DFT results

Q: What does PET-OMat-S+D3(BJ) (machine-learned potential) give for orthorhombic ZnGeN2 (Pna2_1)?
A: The unit cell volume is 183.6 Å³, the number of atoms in the cell is 16 and the volume per atom is 11.47 Å³.

Q: What does DFT-PBEsol give for cubic ZrCu2Ga (Fm-3m)?
A: The cell volume V is 232.2 Å³, the number of formula units Z is 4 and the volume per atom is 14.51 Å³.

Q: What does WC give for LiMg (P4/mmm)?
A: The conventional cell volume (2 atoms) is 40.29 Å³.

Q: What does r²SCAN+D3(BJ) give for ScInSeTe2 (R3m)?
A: The unit cell volume (hexagonal axes) is 430.9 Å³ and the number of atoms in the cell is 15.

Task: estimate the DFT-PBEsol result for orthorhombic HfWSi (Ima2).
Answer: unit-cell volume (12 atoms) 192.0 Å³ and volume per atom 16.00 Å³

Q: What does DFT-r2SCAN give for Fe2SnGe (P-3m1)?
A: The cell volume V is 1420 Å³ and the number of atoms in the cell is 72.

Task: estimate the DFT-PBEsol result for orthorhombic Mg3Cu2O5 (Immm).
Answer: conventional cell volume 199.5 Å³ and number of atoms in the cell 20

Task: estimate the SevenNet-l3i5 (machine-learned potential) result for cubic MgLa2Al (Fm-3m).
Answer: unit cell volume 464.5 Å³ and number of formula units Z 4